First-principles data

Formula; Space group; System; Theory; Remark; Result
Rh₂PdPt₉; #123; -; r2SCAN+SOC; -; "magnetocrystalline anisotropy energy per unit volume -0.76 MJ/m³; E_MCA -0.43 meV per magnetic atom; spin magnetization 0.39 T"
CaAu2Ge2; I4/mmm; -; r2SCAN; without LO-TO splitting; highest-frequency Γ mode without LO–TO splitting 243 cm⁻¹
WO2F2; Cc; -; r2SCAN+rVV10; -; "in-plane electron effective mass 0.59 mₑ; electron DOS effective mass 3.3 mₑ; electron effective density of states (Nc) at room temperature 1.5e+20 cm⁻³; energy of the next conduction band above the lowest one 0.57 eV; hole mass 1.7 mₑ; in-plane mh* 1.2 mₑ"
MnCoGe; #62; for T = 600 K; r2SCAN; -; "phonon frequency at which cumulative κ_lat reaches 50% of the total 67 cm⁻¹; phonon frequency at which cumulative κ_lat reaches 90% of the total 196 cm⁻¹"
RbZr₂OTe₂; #164; -; r2SCAN+rVV10; -; "density ρ 6.26 g/cc; energy relative to the most stable decomposition products 368 meV/atom; cohesive energy (E_coh) 4.86 eV/atom; total density of states (TDOS) at EF 0.48 per eV per atom"
CaCoSnO₄; #74; -; r2SCAN+U; -; "elastic modulus c44 59.8 GPa; elastic modulus c55 53.2 GPa; elastic modulus c66 10.9 GPa"
double perovskite Ba₂MnWO₆; #225; (110) slab, terminated by 2 O, with Ba₂MnWO₂ beneath, from the bulk band edges; r2SCAN+U; -; E_vac − E_VBM 5.19 eV
Zr₂RuZn; #123; -; PET-MAD-S 1.6 (machine-learned potential); -; formation energy from the elements -0.45 eV/atom
Ti₃P₂Se; #194; -; r2SCAN; -; "energy relative to the most stable decomposition products 56 meV/atom; total density of states (TDOS) at EF 0.56 per eV per atom"
V₁₁Fe; #71; -; r2SCAN; -; "V 3d PDOS per atom integrated over occupied states 4.0; barycentre of the filled part of the V 3d band referenced to the Fermi energy -1.47 eV; Fe 3d PDOS per atom integrated over occupied states 6.8; barycentre of the filled part of the Fe 3d band referenced to the Fermi energy -2.26 eV"
LiPdCd; P3m1; -; r2SCAN; -; "average Bader volume of Li 3.4 Å3; average Bader volume of Pd 23.1 Å3; average Bader volume of Cd 21.0 Å3"
SnSiC; #164; -; PBEsol; -; minimum optical phonon frequency ω_min at the Γ point (imaginary modes negative) 71.48 cm⁻¹